With r²SCAN, we obtain for hexagonal Ti5Ga4 in P63/mcm a net magnetic moment μ of 0.27 μB/atom. Calculations on ReFeCo in P3m1 with WC yield a net magnetic moment μ of 0.98 μB/atom. Calculations on monoclinic MnGeO4 in C2/m with PBEsol+SOC yield a net magnetic moment μ of 0.50 μB/atom. Calculations on rhombohedral AgCoF3 in R-3c with r2SCAN+U yield a net magnetic moment μ of 0.00 μB/atom. With r²SCAN, we obtain for monoclinic BaPbAl4O8 in P21 a net magnetic moment μ of 0.00 μB/atom. Calculations on hexagonal Cd2MnS3 in P63mc with PBE0 (remark: not the ground state) yield a net magnetic moment μ of 0.83 μB/atom. Calculations on monoclinic NaMo3B8 in C2/m with r²SCAN yield a net magnetic moment μ of 0.00 μB/atom. With optPBE-vdW, we obtain for trigonal TiVBr6 in P-31m (in the unit cell of HfVBr6) a net magnetic moment μ of 0.00 μB/atom. Calculations on tetragonal LiFeP in P4/nmm with r²SCAN yield a net magnetic moment μ of 0.00 μB/atom. Calculations on normal spinel dimagnesium titanate with r2SCAN+U yield a net magnetic moment μ of 0.00 μB/atom. Calculations on WFeCo4 in F-43m with GGA-PBEsol yield a net magnetic moment μ of 0.84 μB/atom. Calculations on tetragonal TiGaSn in P4/mmm with r²SCAN yield a net magnetic moment μ of 0.00 μB/atom. Calculations on tetragonal Ba2MnPt3Sb4 in P-4m2 with r2SCAN+rVV10 yield a net magnetic moment μ of 0.41 μB/atom. With HSE, we obtain for monoclinic InGa2AlO6 in C2/c a net magnetic moment μ of 0.00 μB/atom. Calculations on tetragonal ScZr2Al in I4/mmm with r²SCAN yield a net magnetic moment μ of 0.00 μB/atom. With r²SCAN, we obtain for trigonal Mn3Co2Ge5 in P-3m1 a net magnetic moment μ of 1.17 μB/atom. Calculations on triclinic Na2VMoO6 in P1 with r2SCAN+U yield a net magnetic moment μ of 0.00 μB/atom. Calculations on Mn17Fe13O40 in P-1 with r2SCAN+U yield a net magnetic moment μ of 0.19 μB/atom. With r²SCAN, we obtain for MgZrTi in P4/nmm a net magnetic moment μ of 0.00 μB/atom. Experimentally, LuFe2 (Fd-3m) has a saturation moment per atom of 0.967 μB. With optB88-vdW, we obtain for cubic Laves phase LuFe2 a net magnetic moment μ of 0.97 μB/atom. With r2SCAN+rVV10, we obtain for LiCrGeS3 in P21/m a net magnetic moment μ of 0.00 μB/atom. With r²SCAN, we obtain for triclinic Sr2Ca2MnTiGe2O12 in P1 a net magnetic moment μ of 0.00 μB/atom. Calculations on cubic BN2 in Pa-3 with r²SCAN yield a net magnetic moment μ of 0.00 μB/atom. In the lab, UPtIn (P-62m) shows a saturation moment per atom of 0.0833 μB (Fe2P type, polycrystal, 4.2 K, spontaneous moment). Calculations on hexagonal UPtIn in P-62m with HSE yield a net magnetic moment μ of 0.72 μB/atom. Calculations on tetragonal Mn2RuAuSb2 in P-4m2 (uniaxial strain ε = +2% along [110]) with r²SCAN yield a net magnetic moment μ of 1.29 μB/atom. Calculations on monoclinic SrRh2Se4 in P2/c with r²SCAN yield a net magnetic moment μ of 0.00 μB/atom. Calculations on the (001) surface of tetragonal VNbO4 in I41/a (12.6 Å thick) with GGA-PBEsol yield a net magnetic moment μ of 0.33 μB/atom. With GGA-PBEsol, we obtain for a (10-11) film of CoNi2Al2 (about 9 Å thick (on the ordered crystal's own axes), with Cu for the outermost Al) a net magnetic moment μ of 0.16 μB/atom. With r²SCAN, we obtain for tetragonal Rh2CoPb in I4/mmm (remark: doubtful: it relaxed to a cell whose proportions differ from the given one's by over 8%) a net magnetic moment μ of 0.62 μB/atom. Calculations on trigonal BaCrIO6 in P312 with r²SCAN yield a net magnetic moment μ of 0.00 μB/atom. With r²SCAN, we obtain for CaLaCoCuGe2N2 in Pmm2 (remark: the magnetic order is undecided) a net magnetic moment μ of 0.00 μB/atom. Calculations on tetragonal LaCu2GaGe in P4/nmm with r²SCAN yield a net magnetic moment μ of 0.00 μB/atom.